DFT-PBE predicts that Sc4Ti3O12 [R-3, No. 148] has a conventional cell volume (hexagonal axes, Z = 3) of 621.5 Å³.
DFT (r2SCAN) predicts that Cd8S3Se5 [R3m, No. 160] has a conventional cell volume (hexagonal axes) of 1324 Å³ and a number of formula units Z of 3.
PET-OMat-S (machine-learned potential) gives Mn2Fe2Co3 [I4/mmm, No. 139] a conventional cell volume of 157.8 Å³, a number of formula units Z of 2 and a volume per atom of 11.27 Å³.
hybrid DFT (HSE06) gives Cu2HgSiTe3S [Pc, No. 7] a conventional cell volume (Z = 2) of 416.9 Å³.
DFT-PBE gives ScZr4Fe5In5 [R3m, No. 160] a conventional cell volume (hexagonal axes) of 922.0 Å³ and a number of formula units Z of 3.
rev-vdW-DF2 gives Ge3SiC4 [P3m1, No. 156] a conventional cell volume (8 atoms) of 132.9 Å³.
vdW-DF3-opt1 gives Nb3Ru2Mo2 [R-3m, No. 166] a conventional cell volume (hexagonal axes) of 329.9 Å³, a number of formula units Z of 3 and a volume per atom of 15.71 Å³.
DFT-PBEsol gives Pb2ZnSe2Te [I4/mmm, No. 139] a conventional cell volume (Z = 2) of 318.0 Å³.
r2SCAN+rVV10 gives B7N4P3 [I-4m2, No. 119] a conventional cell volume of 227.4 Å³ and a number of formula units Z of 2.
PBE+D3(BJ) gives NbTiS4 [P-6m2, No. 187] a conventional cell volume (Z = 1) of 110.8 Å³ and a volume per atom of 18.46 Å³.
HSE12s predicts that LiNbPtZn [F-43m, No. 216] has a conventional cell volume (16 atoms) of 230.2 Å³.
hybrid DFT (HSE06) gives Sr4Zn3Ga [Pmm2, No. 25] a conventional cell volume (8 atoms) of 259.7 Å³.
DFT (r2SCAN) predicts that Ag2HfO3 [Cm, No. 8] has a conventional cell volume of 361.0 Å³ and a number of atoms in the cell of 24.
rev-vdW-DF2 predicts that LaHBr2 [P63/mmc, No. 194] has a conventional cell volume of 202.0 Å³ and a number of formula units Z of 2.
MACE-MPA-0 (machine-learned potential) predicts that UPt2P2 [P4/nmm] has a conventional cell volume of 170.7 Å³, a number of formula units Z of 2 and a volume per atom of 17.07 Å³.
DFT (r2SCAN) gives Si17C18 [R3] a conventional cell volume (hexagonal axes, 210 atoms) of 2140 Å³.
optB88-vdW gives HfZrTiSSe5 [P1] a conventional cell volume of 219.6 Å³, a number of atoms in the cell of 9 and a volume per atom of 24.40 Å³.
hybrid DFT (HSE06) gives WV3P4 [Pm] a conventional cell volume (Z = 1) of 106.4 Å³.
MACE-MPA-0 (machine-learned potential) gives La2Rh6BC [Fm-3m, No. 225] a conventional cell volume of 618.8 Å³, a number of atoms in the cell of 40 and a volume per atom of 15.47 Å³.
rev-vdW-DF2 predicts that Na2ZrBr6 [R-3] has a conventional cell volume (hexagonal axes) of 817.3 Å³ and a number of atoms in the cell of 27.
DFT (r2SCAN) predicts that RaAm(CO3)2F [R-3m] has a conventional cell volume (hexagonal axes, Z = 6) of 867.2 Å³.
MACE-MPA-0 (machine-learned potential) predicts that HfZrTiN3 [C2] has a conventional cell volume of 135.3 Å³ and a number of atoms in the cell of 12.
DFT-PBEsol predicts that Pb2Sn2S3Se [Cm] has a conventional cell volume of 403.5 Å³ and a number of formula units Z of 2.
PET-OMat-S (machine-learned potential) predicts that NiCuSi [F-43m, No. 216] has a conventional cell volume of 160.1 Å³ and a number of formula units Z of 4.